DFT results

* K4HgCdTe2 (space group R-3m): G0W0 with spin-orbit coupling calculated bandgap energy 2.47 eV
* F-43m GaP(110) on Fd-3m C(110), fit 3: r²SCAN+rVV10 d$_{min}$ (film–substrate) 1.84 Å
* Ba$_3$Sr$_2$CaTe$_6$ (space group C2/m), temp. 600 K: r²SCAN+rVV10 cubic force at classical thermal amplitudes (% of harmonic) 29, percent of heat-carrying phonon scattering due to four-phonon processes 18, tunnelling contribution as a percentage of thermal conductivity 12
* CsK2Pt3P2 (space group R-3m): r²SCAN+rVV10 principal EFG component V$_{zz}$ at the Cs site -10.4 ×10²¹ V/m², EFG asymmetry parameter η at the Cs site 0.00, magnitude of the Cs quadrupole coupling constant 0.859 MHz, max. NQR freq. (Cs) 0.184 MHz, principal EFG component V$_{zz}$ at the K site 0.78 ×10²¹ V/m², EFG asymmetry parameter η at the K site 0.00
* Zn$_4$SeS$_3$ (space group P$\bar{4}$3m), (1 0 0) face, top layer a half-occupied layer of Zn, then 2 S, from the bulk band edges: HSE06 hybrid DFT surface ionisation energy 6.17 eV
* Co$_3$IrGa$_4$ (space group I4/mmm): r2SCAN meta-GGA gallium 4p occupation number per atom 2.3, DOS-weighted average of E − E$_F$ over occupied Ga 4p states -4.79 eV
* Cd3BeTe4 (space group I-42m), electrons: HSE06 with spin–orbit coupling (S²σ/τ)_max at T = 300 K 1.4 ×10¹⁰ W/(m K² s), (S²σ/τ)_max at T = 600 K 5.2 ×10¹⁰ W/(m K² s), (S²σ/τ)_max at T = 900 K 16 ×10¹⁰ W/(m K² s)
* CuMnCr$_2$O$_6$ (space group R3): r²SCAN+U net magnetization 0.80 μ_B/atom
* Au$_7$Ga$_5$ (space group P$\bar{1}$): r2SCAN meta-GGA gold 5d density of states at the Fermi energy per eV per gold atom 0.080, gallium 4s density of states at the Fermi energy per eV per gallium atom 0.11, gallium 4p density of states at the Fermi energy per eV per gallium atom 0.26
* Sc5Ge2Bi (space group I4/mcm): r2SCAN meta-GGA incompressibility 76 GPa
* Cu$_4$O(AsO$_4$)$_2$ (space group Pnma): r2SCAN meta-GGA formation energy relative to the convex hull 13 meV/atom, cohesive energy E$_c$ 4.15 eV atom⁻¹, D$_{calc}$ 4.98 g/cc
* Li$_2$TaNbO$_6$ (space group R3), neutral vacancy on the Nb sublattice, niobium chemical potential at its upper limit: r2SCAN meta-GGA E$_f$ (unrelaxed) 19.77 eV, change in total magnetic moment 1 Bohr magnetons